Q: What does r2SCAN+rVV10 give for BaPdBi2 (P4/nmm)?
A: The crystal density is 8.78 g/cm³, the E_compound − E_competing phases is 91 meV/atom, the atomisation energy per atom is 3.61 eV per atom and the electronic DOS g(E_F) is 0.63 per eV per atom.

Task: estimate the r²SCAN result for AlRuU (No. 189) (spin-restricted).
Answer: crystal density 11.29 g/cm³, atomisation energy per atom 5.45 eV per atom and electronic DOS g(E_F) 1.799 per eV per atom

Task: estimate the r²SCAN result for NbScN2 (No. 194).
Answer: crystal density 6.38 g/cm³, E_compound − E_competing phases -107 meV/atom and atomisation energy per atom 6.88 eV per atom

Q: What does r²SCAN give for Nb6BaO16 (No. 38)?
A: The crystal density is 5.20 g/cm³ and the atomisation energy per atom is 6.70 eV per atom.

Task: estimate the GGA-PBE result for Cs2CeF6 (P-3m1).
Answer: crystal density 4.29 g/cm³, E_compound − E_competing phases -14 meV/atom and atomisation energy per atom 4.79 eV per atom

Task: estimate the r2SCAN+rVV10 result for ordered K1.5Na0.5PO3F (No. 164).
Answer: crystal density 2.74 g/cm³, E_compound − E_competing phases -10 meV/atom and atomisation energy per atom 4.78 eV per atom

Task: estimate the r2SCAN+U result for VMg2F6 (No. 136).
Answer: crystal density 3.46 g/cm³ and E_compound − E_competing phases 4 meV/atom

Q: What does r2SCAN+rVV10 give for TlAu (No. 225)?
A: The crystal density is 13.71 g/cm³, the E_compound − E_competing phases is 70 meV/atom, the atomisation energy per atom is 3.05 eV per atom and the electronic DOS g(E_F) is 0.30 per eV per atom.

Task: estimate the r2SCAN+rVV10 result for RhOCl (Pmmn).
Answer: crystal density 5.31 g/cm³, E_compound − E_competing phases 86 meV/atom and atomisation energy per atom 4.18 eV per atom

Q: What does r2SCAN+rVV10 give for Cl6O8F4 (No. 2)?
A: The crystal density is 2.25 g/cm³, the E_compound − E_competing phases is 13 meV/atom and the atomisation energy per atom is 2.19 eV per atom.

Task: estimate the r2SCAN+rVV10 result for Zr2Rb3Cl9 (No. 167).
Answer: crystal density 3.25 g/cm³, E_compound − E_competing phases 12 meV/atom and atomisation energy per atom 4.14 eV per atom

Q: What does r²SCAN give for Co2ThSi2 (No. 139)?
A: The crystal density is 8.62 g/cm³, the E_compound − E_competing phases is -110 meV/atom, the atomisation energy per atom is 5.69 eV per atom and the electronic DOS g(E_F) is 0.52 per eV per atom.

Q: What does r²SCAN give for MnRbSb2 (No. 129)?
A: The crystal density is 4.82 g/cm³, the atomisation energy per atom is 2.63 eV per atom and the electronic DOS g(E_F) is 0.358 per eV per atom.

Q: What does r²SCAN give for FeRhO4H2 (No. 14)?
A: The crystal density is 5.73 g/cm³, the E_compound − E_competing phases is 0 meV/atom and the atomisation energy per atom is 4.48 eV per atom.

As measured, LiHS (P42/mmc) has a density of 1.38 g/cm³.
Q: What does GGA-PBE give for lithium hydrogen sulfide (No. 40)?
A: The crystal density is 1.38 g/cm³, the E_compound − E_competing phases is -23 meV/atom and the atomisation energy per atom is 3.09 eV per atom.

Task: estimate the r2SCAN+rVV10 result for AlKPH (No. 156).
Answer: crystal density 2.05 g/cm³ and atomisation energy per atom 3.26 eV per atom

Task: estimate the r2SCAN+rVV10 result for BaAg2Te2 (No. 139) (spin-restricted).
Answer: crystal density 7.02 g/cm³ and atomisation energy per atom 3.60 eV per atom

Q: What does r²SCAN give for TlPt (No. 194)?
A: The crystal density is 15.91 g/cm³, the atomisation energy per atom is 3.92 eV per atom and the electronic DOS g(E_F) is 0.339 per eV per atom.

Task: estimate the GGA-PBEsol result for Cd2Pd3TiH (No. 123).
Answer: crystal density 10.06 g/cm³ and electronic DOS g(E_F) 0.49 per eV per atom

Task: estimate the r2SCAN+U result for HfNiF6 (No. 148).
Answer: crystal density 5.15 g/cm³ and E_compound − E_competing phases 13 meV/atom

Q: What does r²SCAN give for ordered BaHf0.5Zr0.5O3 (No. 225)?
A: The crystal density is 7.22 g/cm³, the E_compound − E_competing phases is 0 meV/atom and the atomisation energy per atom is 6.94 eV per atom.

Task: estimate the r²SCAN result for tetragonal LaVO4 (I41/amd).
Answer: crystal density 4.62 g/cm³ and atomisation energy per atom 6.61 eV per atom

Q: What does GGA-PBEsol give for CaZrTa2N4 (P-3m1)?
A: The crystal density is 10.04 g/cm³ and the electronic DOS g(E_F) is 0.08 per eV per atom.

Q: What does r2SCAN+D4 give for ordered MoSe1.5S0.5 (No. 156)?
A: The crystal density is 6.35 g/cm³ and the E_compound − E_competing phases is 6 meV/atom.

Q: What does r2SCAN+U give for Ba3Fe2O7 (Cmce)?
A: The crystal density is 6.24 g/cm³.

Task: estimate the r2SCAN+D4 result for NbSiBr8 (No. 12) (spin-restricted).
Answer: crystal density 3.99 g/cm³

Q: What does GGA-PBE give for Co2Ta3Si2B (No. 63)?
A: The crystal density is 11.59 g/cm³, the E_compound − E_competing phases is 171 meV/atom, the atomisation energy per atom is 6.80 eV per atom and the electronic DOS g(E_F) is 0.40 per eV per atom.

Experiment gives MnO (cubic, Fm-3m) a density of 5.37 g/cm³ (298 K).
Q: What does r2SCAN+U give for manganese monoxide (No. 108)?
A: The crystal density is 3.95 g/cm³.

Q: What does r²SCAN give for Pb2Cs3F7 (No. 62)?
A: The crystal density is 5.54 g/cm³, the E_compound − E_competing phases is 3 meV/atom and the atomisation energy per atom is 3.88 eV per atom.

Task: estimate the r²SCAN result for BeWB2 (No. 63).
Answer: crystal density 10.52 g/cm³, E_compound − E_competing phases 185 meV/atom, atomisation energy per atom 6.14 eV per atom and electronic DOS g(E_F) 0.31 per eV per atom

Task: estimate the r2SCAN+U result for Mn2CuNaO6 (No. 146).
Answer: crystal density 4.02 g/cm³

Q: What does r²SCAN give for TiSc2N3 (No. 164)?
A: The crystal density is 4.68 g/cm³, the E_compound − E_competing phases is 1 meV/atom, the atomisation energy per atom is 6.62 eV per atom and the electronic DOS g(E_F) is 0.22 per eV per atom.